AlBN2 (P3m1)
functional: GGA-PBEsol
unit cell volume: 32.87 Å³
number of formula units Z: 1

ZrNb3Mo3Al (R3)
functional: GGA-PBEsol
unit cell volume (hexagonal axes): 403.8 Å³
number of formula units Z: 3

K2 Ru1 S2 (Immm, No. 71)
functional: r²SCAN
unit cell volume (10 atoms): 248.4 Å³
volume per atom: 24.84 Å³

Au2In3Sn (P-4m2)
functional: HISS
unit cell volume: 142.5 Å³
number of atoms in the cell: 6
volume per atom: 23.75 Å³

Bi1 Cu2 La1 O4 (P$\bar{3}$m1, No. 164)
functional: SevenNet-l3i5 (machine-learned potential)
unit cell volume (Z = 1): 144.4 Å³

Al1 Ga3 P3 Sb1 (P3m1, No. 156)
functional: GFN1-xTB (tight binding)
unit cell volume: 186.9 Å³
number of formula units Z: 1

NbRu5Al4 (P4/mmm)
functional: r²SCAN
unit cell volume (10 atoms): 138.5 Å³

Ag1 F4 Yb1 (I4/mcm, No. 140)
functional: r²SCAN
unit cell volume (24 atoms): 334.3 Å³

germanium monosulfide (GeS) (Cmcm, No. 63)
functional: LDA
unit cell volume (8 atoms): 147.3 Å³

I1 In1 S4 Ti2 (P4/mmm, No. 123)
functional: GGA-PBE
unit cell volume (8 atoms): 217.8 Å³

Fe7 Zn1 (I4/mmm, No. 139)
functional: r²SCAN
unit cell volume (16 atoms): 190.2 Å³

monoclinic lithium metaborate
functional: HSE06+D3
unit cell volume: 141.9 Å³
number of atoms in the cell: 16
volume per atom: 8.870 Å³

Co6 Ge6 Zr1 (P6/mmm, No. 191)
functional: PET-OMat-S (machine-learned potential)
unit cell volume (Z = 1): 172.4 Å³

Cr2 Mn1 Ni1 O6 (R3, No. 146)
functional: PBE+U
unit cell volume (hexagonal axes): 303.3 Å³
number of atoms in the cell: 30

C1 N5 Ta5 V1 (P3m1, No. 156)
functional: HSE
unit cell volume: 125.2 Å³
number of formula units Z: 1

HfSnO4 (R-3m)
functional: GGA-PBEsol
unit cell volume (hexagonal axes, Z = 3): 194.0 Å³

Al4P2AsSb (P-42m)
functional: GFN1-xTB (tight binding)
unit cell volume: 177.7 Å³
number of atoms in the cell: 8
volume per atom: 22.22 Å³

LiAg2TlSe2 (P-3m1)
functional: GGA-PBEsol
unit cell volume (6 atoms): 131.1 Å³
volume per atom: 21.84 Å³

Ca2 Pd6 Si1 (R$\bar{3}$m, No. 166)
functional: PET-OMat-S (machine-learned potential)
remark: doubtful
unit cell volume (hexagonal axes, 27 atoms): 483.4 Å³

Ag1 Sb1 Se2 (R$\bar{3}$m, No. 166)
functional: r²SCAN
unit cell volume (hexagonal axes): 286.2 Å³
number of atoms in the cell: 12
volume per atom: 23.85 Å³

CsVBr3 (P63/mmc)
functional: GGA-PBEsol
remark: doubtful
unit cell volume (Z = 2): 308.5 Å³

Ag2 Ga1 (P$\bar{6}$2m, No. 189)
functional: GGA-PBEsol
unit cell volume: 146.4 Å³
number of atoms in the cell: 9

Ag3 O13 V6 (C2/m, No. 12)
functional: PBE+U
unit cell volume (44 atoms): 530.2 Å³

pyrite-type zinc diselenide
functional: PET-OMat-S (machine-learned potential)
unit cell volume (Z = 4): 259.6 Å³
volume per atom: 21.64 Å³